Formula	Space group	Functional	Result
orthorhombic Ir2Co	Immm	DFT-r2SCAN	cell volume V (Z = 2) 79.02 Å³
monoclinic Na4H4TeS3	Cm	MACE-MPA-0+D3(BJ) (machine-learned potential)	unit cell volume (Z = 2) 438.0 Å³
half-Heusler IrTiAs	F-43m	DFT (LDA)	unit cell volume 198.3 Å³; number of formula units Z 4; volume per atom 16.52 Å³
tetragonal FeMn3La2Si4	P-4m2	DFT-r2SCAN	volume of the conventional unit cell 179.4 Å³; number of formula units Z 1
orthorhombic Sn4SiGe5	Imm2	SevenNet-l3i5 (machine-learned potential)	unit cell volume 551.0 Å³; number of formula units Z 2
Be3OF4	P2/m	DFT-r2SCAN	conventional cell volume 155.8 Å³; number of atoms in the cell 16; volume per atom 9.740 Å³
monoclinic HfSiO4	Pc	DFT-PBE	unit cell volume (Z = 2) 119.3 Å³; volume per atom 9.942 Å³
monoclinic GaCu	C2/m	DFT-r2SCAN	unit-cell volume (8 atoms) 112.0 Å³
Fr2HgF4	I4/mmm	DFT-r2SCAN	conventional cell volume 325.5 Å³; number of formula units Z 2; volume per atom 23.25 Å³
zinc-blende ZnPo	-	HSEsol	volume of the conventional unit cell 247.5 Å³; number of atoms in the cell 8; volume per atom 30.94 Å³
orthorhombic GaInS3	Cmc2_1	MACE-MPA-0+D3(BJ) (machine-learned potential)	volume of the conventional unit cell (20 atoms) 439.5 Å³
damiaoite (In2Pt)	-	DFT-r2SCAN	unit cell volume 262.5 Å³; number of formula units Z 4
tetragonal ordered Hf0.5Ti0.5O2	I4_1/amd	DFT-r2SCAN	cell volume V 289.4 Å³; number of atoms in the cell 24; volume per atom 12.06 Å³
hexagonal In6CuSb2	P-62c	DFT-r2SCAN	unit cell volume (18 atoms) 468.3 Å³; volume per atom 26.02 Å³
monoclinic TiZrMoSe6	Cm	r2SCAN+rVV10	unit cell volume (18 atoms) 402.0 Å³
M'-TaTbO4	-	DFT-r2SCAN	conventional cell volume (12 atoms) 148.2 Å³; volume per atom 12.35 Å³
trigonal Cs3Sb2Br9	P-3m1	r2SCAN+rVV10	unit cell volume (14 atoms) 513.1 Å³
orthorhombic Au3Zr	Pmmn	MACE-MPA-0 (machine-learned potential)	conventional cell volume (8 atoms) 149.1 Å³
rhombohedral NiFe3Zr2	R-3m	DFT-r2SCAN	volume of the unit cell (hexagonal axes) 261.2 Å³; number of formula units Z 3
half-Heusler NiTiSb	-	DFT-PBEsol	volume of the unit cell 202.5 Å³; number of atoms in the cell 12; volume per atom 16.88 Å³
rock-salt CsF	Fm-3m	DFT-r2SCAN	cell volume (8 atoms) 219.1 Å³
monoclinic HgAgSI	P2/m	r2SCAN+rVV10	conventional cell volume (Z = 2) 225.1 Å³; volume per atom 28.14 Å³
Ir4ZnGa3	R-3m	HSE03	volume of the conventional unit cell (hexagonal axes) 329.1 Å³; number of atoms in the cell 24; volume per atom 13.71 Å³
cubic ScNaRb2Cl6	Fm-3m	DFT-PBEsol	conventional cell volume (Z = 4) 1091 Å³